Calculated properties

| crystal | symmetry | method | result |
|---|---|---|---|
| PbLa2O4 | Fd-3m | r2SCAN | volume of the unit cell 1105 Å³; number of atoms in the cell 56 |
| NiAl5 | P2/m | r2SCAN | unit-cell volume 86.94 Å³; number of atoms in the cell 6 |
| Se | C2/m | PET-MAD-S 1.6+D3(BJ) (machine-learned potential) | unit-cell volume 475.7 Å³; number of atoms in the cell 16 |
| LaMnSb2 | P4/nmm | r2SCAN+rVV10 | conventional cell volume (8 atoms) 211.0 Å³ |
| CdZn2Sn3N6 | C222 | r2SCAN+rVV10 | volume of the conventional unit cell (Z = 2) 336.5 Å³ |
| Ag2MgMnO4 | P2/m | r2SCAN | unit cell volume (Z = 1) 94.32 Å³ |
| Mn2HfTiO6 | R3 | PBE | volume of the unit cell (hexagonal axes) 351.2 Å³; number of formula units Z 3 |
| Ti2GaSi2 | C2/m | r2SCAN | cell volume V 149.8 Å³; number of formula units Z 2 |
| CuTlO2 | P6_3/mmc | PBEsol | unit cell volume (Z = 2) 124.1 Å³ |
| NaO2 | Pnma | r2SCAN | unit cell volume 159.6 Å³; number of atoms in the cell 12; volume per atom 13.30 Å³ |
| delta-HAlO2 | Pmn2_1 | PBEsol | unit cell volume (8 atoms) 55.96 Å³; volume per atom 6.995 Å³ |
| UNiCu4 | F-43m | HSE06 | unit-cell volume (Z = 4) 326.8 Å³; volume per atom 13.62 Å³ |
| diamond cubic Si | Fd-3m | PBE | cell volume V (8 atoms) 163.5 Å³; volume per atom 20.43 Å³ |
| Ce3OsSi | Fmmm | r2SCAN | unit-cell volume (40 atoms) 915.6 Å³; volume per atom 22.89 Å³ |
| Ti6AuBi2 | P-62m | r2SCAN | volume of the conventional unit cell 173.5 Å³; number of formula units Z 1; volume per atom 19.28 Å³ |
| Au6In5 | C2/m | PBEsol | unit cell volume 450.8 Å³; number of formula units Z 2 |
| YAg3Sb2 | P-3m1 | PBEsol | volume of the unit cell (Z = 1) 129.6 Å³ |
| KNiAs | Pnma | r2SCAN | cell volume V 303.6 Å³; number of atoms in the cell 12 |
| wurtzite MgO | P6_3mc | PBEsol+U | unit cell volume 47.32 Å³; number of atoms in the cell 4 |
| zincblende CdSe | F-43m | r2SCAN | cell volume (Z = 4) 231.3 Å³ |
| Sr3Rh2Si3O12 | Ia-3d | r2SCAN | cell volume V (Z = 8) 1902 Å³; volume per atom 11.89 Å³ |
| Cd2HgSe3 | P-4m2 | r2SCAN | unit cell volume 348.9 Å³; number of atoms in the cell 12; volume per atom 29.08 Å³ |
| Sc2AgGa | Fm-3m | r2SCAN | cell volume 310.4 Å³; number of formula units Z 4 |
| SrZrP2 | R-3m | HSE06 | unit cell volume (hexagonal axes) 274.6 Å³; number of atoms in the cell 12 |
| GaSc2InN4 | P2/m | r2SCAN | unit cell volume 90.38 Å³; number of formula units Z 1 |
| BP | R3m | PBE0 | unit cell volume (hexagonal axes) 208.1 Å³; number of atoms in the cell 18 |
| antifluorite Li2Se | Fm-3m | SCAN | unit-cell volume (Z = 4) 215.5 Å³ |
| Ga2Ge3O9 | Cm | HSE06 | unit cell volume (Z = 2) 296.0 Å³ |
| AgGa8Al2 | P4/mmm | r2SCAN | conventional cell volume (11 atoms) 195.5 Å³ |
| Ga2ZrO5 | C2/m | r2SCAN | cell volume V (Z = 4) 385.9 Å³ |
| PtIr3Ge2Si2 | Amm2 | r2SCAN | volume of the conventional unit cell 231.4 Å³; number of formula units Z 2 |
| H30Si14C6O25 | R-3 | r2SCAN+rVV10 | unit cell volume (hexagonal axes) 3370 Å³; number of formula units Z 3; volume per atom 14.98 Å³ |